DFT results

1. Cu(O2)F in Pmn21: r2SCAN zz component of the Cu electric-field-gradient tensor in its principal axis system 2.82 ×10²¹ V/m², (Vxx − Vyy)/Vzz at the Cu site 0.35, absolute value of the nuclear quadrupole coupling constant of copper 15.0 MHz, highest NQR transition frequency for Cu 7.66 MHz, zz component of the F electric-field-gradient tensor in its principal axis system -10.1 ×10²¹ V/m², (Vxx − Vyy)/Vzz at the F site 0.79